Compound; Space group; Method; Result
Ag-Pb compound AgPb; Pm-3m; PBE; "unit cell volume 48.95 Å³; number of atoms in the cell 2"
strontium nitride; R-3c; PET-OMAD-S (machine-learned potential); cell volume (hexagonal axes, 30 atoms) 657.3 Å³
WSiGe; Pmmn; PBE; unit cell volume (Z = 4) 174.6 Å³
LiLaPd2; Fm-3m; PBEsol; unit-cell volume (16 atoms) 315.4 Å³
Cd3 Mg1 Se3 Te1; P3m1; PET-OMAD-S (machine-learned potential); cell volume (8 atoms) 234.1 Å³
Ca2 Pb2 S1 Te3; I4/mmm; HSE06; "volume of the unit cell 506.5 Å³; number of atoms in the cell 16"
dysprosium neptunium oxide Dy6NpO12; R-3; r²SCAN; "unit-cell volume (hexagonal axes, Z = 3) 794.6 Å³; volume per atom 13.94 Å³"
Sn4Cd4S4Te3Se; Fmm2; r²SCAN; "unit cell volume 1666 Å³; number of formula units Z 4; volume per atom 26.03 Å³"
La3YGePTe2; Pm; r²SCAN; conventional cell volume (8 atoms) 245.1 Å³
chromium thallium boride Cr3TlB4; Pmmm; PBE; cell volume (8 atoms) 80.67 Å³
Ba2InAlO5; P-6m2; HSE06; volume of the unit cell (18 atoms) 298.8 Å³
Ni2TiIn; Fm-3m; MACE-MPA-0 (a learned potential that was trained on PBE), at its own relaxed structure and not DFT's; "unit cell volume 230.1 Å³; number of formula units Z 4"